Task: estimate the r2SCAN result for Y6RhO12 (R-3).
Answer: 1D u_rms(Y) at 298 K 0.068 Å, 1D u_rms(Rh) at 298 K 0.056 Å and 1D u_rms(O) at 298 K 0.081 Å

Task: estimate the r2SCAN result for tetragonal ZnAgMg4 (#97).
Answer: 1D u_rms(Mg) at 298 K 0.126 Å, 1D u_rms(Ag) at 298 K 0.109 Å and 1D u_rms(Zn) at 298 K 0.112 Å

Task: estimate the r2SCAN result for Co3CuN (Pm-3m).
Answer: 1D u_rms(Co) at 298 K 0.068 Å, 1D u_rms(Cu) at 298 K 0.078 Å and 1D u_rms(N) at 298 K 0.061 Å

Q: What does r2SCAN give for GaAl3O6 (R-3)?
A: The 1D u_rms(Ga) at 298 K is 0.054 Å, the 1D u_rms(Al) at 298 K is 0.055 Å and the 1D u_rms(O) at 298 K is 0.059 Å.

Q: What does r²SCAN+rVV10 give for tetragonal Ga5CuTe8 (#111)?
A: The 1D u_rms(Cu) at 298 K is 0.134 Å, the 1D u_rms(Ga) at 298 K is 0.113 Å and the 1D u_rms(Te) at 298 K is 0.109 Å.

Task: estimate the r²SCAN+U result for orthorhombic K2CrCl5·H2O (#62).
Answer: 1D u_rms(K) at 298 K 0.186 Å, 1D u_rms(Cr) at 298 K 0.126 Å, 1D u_rms(O) at 298 K 0.157 Å, 1D u_rms(H) at 298 K 0.204 Å and 1D u_rms(Cl) at 298 K 0.167 Å

Task: estimate the r²SCAN+U result for Co2GeO3 (P-1).
Answer: 1D u_rms(Co) at 298 K 0.091 Å, 1D u_rms(Ge) at 298 K 0.084 Å and 1D u_rms(O) at 298 K 0.093 Å

Q: What does r2SCAN give for orthorhombic FeWB (#62)?
A: The 1D u_rms(W) at 298 K is 0.048 Å, the 1D u_rms(Fe) at 298 K is 0.053 Å and the 1D u_rms(B) at 298 K is 0.066 Å.

Task: estimate the r²SCAN+rVV10 result for monoclinic In2Ag2TeSe3 (#5).
Answer: 1D u_rms(Ag) at 298 K 0.206 Å, 1D u_rms(In) at 298 K 0.138 Å, 1D u_rms(Te) at 298 K 0.144 Å and 1D u_rms(Se) at 298 K 0.145 Å

Task: estimate the r2SCAN result for orthorhombic AlH3 (#63).
Answer: 1D u_rms(Al) at 298 K 0.084 Å and 1D u_rms(H) at 298 K 0.154 Å

Task: estimate the r2SCAN result for monoclinic RhLi4SbO6 (#5).
Answer: 1D u_rms(Li) at 298 K 0.131 Å, 1D u_rms(Rh) at 298 K 0.057 Å, 1D u_rms(Sb) at 298 K 0.059 Å and 1D u_rms(O) at 298 K 0.076 Å

Q: What does r2SCAN give for SrCaW2O8 (I-4m2)?
A: The 1D u_rms(Sr) at 298 K is 0.099 Å, the 1D u_rms(Ca) at 298 K is 0.107 Å, the 1D u_rms(W) at 298 K is 0.094 Å and the 1D u_rms(O) at 298 K is 0.137 Å.

Task: estimate the r2SCAN result for Mg2PN3 (Cmc21).
Answer: 1D u_rms(Mg) at 298 K 0.074 Å, 1D u_rms(P) at 298 K 0.052 Å and 1D u_rms(N) at 298 K 0.069 Å

Q: What does r²SCAN+U give for monoclinic CrCa2SbO6 (#11)?
A: The 1D u_rms(Ca) at 298 K is 0.078 Å, the 1D u_rms(Cr) at 298 K is 0.056 Å, the 1D u_rms(Sb) at 298 K is 0.049 Å and the 1D u_rms(O) at 298 K is 0.077 Å.

Q: What does r²SCAN+rVV10 give for orthorhombic MgCaBaSb2 (#36)?
A: The 1D u_rms(Ba) at 298 K is 0.115 Å, the 1D u_rms(Ca) at 298 K is 0.109 Å, the 1D u_rms(Mg) at 298 K is 0.112 Å and the 1D u_rms(Sb) at 298 K is 0.101 Å.

Q: What does r2SCAN give for Ca2BiAlO6 (P21/c)?
A: The 1D u_rms(Ca) at 298 K is 0.080 Å, the 1D u_rms(Bi) at 298 K is 0.054 Å, the 1D u_rms(Al) at 298 K is 0.063 Å and the 1D u_rms(O) at 298 K is 0.080 Å.

Q: What does r2SCAN give for orthorhombic GaBF4 (#62)?
A: The 1D u_rms(Ga) at 298 K is 0.223 Å, the 1D u_rms(B) at 298 K is 0.177 Å and the 1D u_rms(F) at 298 K is 0.233 Å.

Q: What does r²SCAN+rVV10 give for Hg2GeSe4 (I-4)?
A: The 1D u_rms(Hg) at 298 K is 0.157 Å, the 1D u_rms(Ge) at 298 K is 0.106 Å and the 1D u_rms(Se) at 298 K is 0.118 Å.

Task: estimate the r²SCAN+U result for monoclinic MnYF5 (#15).
Answer: 1D u_rms(Y) at 298 K 0.082 Å, 1D u_rms(Mn) at 298 K 0.090 Å and 1D u_rms(F) at 298 K 0.147 Å

Task: estimate the r2SCAN result for monoclinic Pt3Ca2O8 (#12).
Answer: 1D u_rms(Ca) at 298 K 0.081 Å, 1D u_rms(Pt) at 298 K 0.062 Å and 1D u_rms(O) at 298 K 0.083 Å

Q: What does r2SCAN give for tetragonal SnZnCu2Se4 (#121)?
A: The 1D u_rms(Cu) at 298 K is 0.133 Å, the 1D u_rms(Zn) at 298 K is 0.116 Å, the 1D u_rms(Sn) at 298 K is 0.098 Å and the 1D u_rms(Se) at 298 K is 0.101 Å.

Task: estimate the r2SCAN result for RhPS (P213).
Answer: 1D u_rms(Rh) at 298 K 0.050 Å, 1D u_rms(P) at 298 K 0.056 Å and 1D u_rms(S) at 298 K 0.058 Å

Task: estimate the r²SCAN+rVV10 result for Sr3AsP (P21/c).
Answer: 1D u_rms(Sr) at 298 K 0.112 Å, 1D u_rms(As) at 298 K 0.106 Å and 1D u_rms(P) at 298 K 0.104 Å

Q: What does r²SCAN+rVV10 give for CuInTe2 (I-42d)?
A: The 1D u_rms(Cu) at 298 K is 0.135 Å, the 1D u_rms(In) at 298 K is 0.120 Å and the 1D u_rms(Te) at 298 K is 0.111 Å.

Q: What does r²SCAN+rVV10 give for tetragonal InMn2CuSe4 (#121)?
A: The 1D u_rms(Cu) at 298 K is 0.146 Å, the 1D u_rms(Mn) at 298 K is 0.128 Å, the 1D u_rms(In) at 298 K is 0.120 Å and the 1D u_rms(Se) at 298 K is 0.117 Å.

Task: estimate the r²SCAN+U result for triclinic MgMn2P2O8 (#2).
Answer: 1D u_rms(Mg) at 298 K 0.098 Å, 1D u_rms(Mn) at 298 K 0.088 Å, 1D u_rms(P) at 298 K 0.073 Å and 1D u_rms(O) at 298 K 0.093 Å

Task: estimate the r2SCAN result for delafossite CuYO2 (#166).
Answer: 1D u_rms(Y) at 298 K 0.083 Å, 1D u_rms(Cu) at 298 K 0.115 Å and 1D u_rms(O) at 298 K 0.086 Å

Q: What does r²SCAN+U give for monoclinic CrMnY2O6 (#14)?
A: The 1D u_rms(Y) at 298 K is 0.065 Å, the 1D u_rms(Mn) at 298 K is 0.059 Å, the 1D u_rms(Cr) at 298 K is 0.055 Å and the 1D u_rms(O) at 298 K is 0.073 Å.

Task: estimate the r2SCAN result for Ti5CuSb3 (P63/mcm).
Answer: 1D u_rms(Ti) at 298 K 0.074 Å, 1D u_rms(Cu) at 298 K 0.092 Å and 1D u_rms(Sb) at 298 K 0.069 Å

Task: estimate the r2SCAN result for Ti3Co20B6 (Fm-3m).
Answer: 1D u_rms(Ti) at 298 K 0.067 Å, 1D u_rms(Co) at 298 K 0.060 Å and 1D u_rms(B) at 298 K 0.072 Å

Q: What does r2SCAN give for rhombohedral InLaPO (#166)?
A: The 1D u_rms(La) at 298 K is 0.073 Å, the 1D u_rms(In) at 298 K is 0.091 Å, the 1D u_rms(P) at 298 K is 0.083 Å and the 1D u_rms(O) at 298 K is 0.087 Å.

Task: estimate the r²SCAN+rVV10 result for Sn5O6 (P21/c).
Answer: 1D u_rms(Sn) at 298 K 0.095 Å and 1D u_rms(O) at 298 K 0.107 Å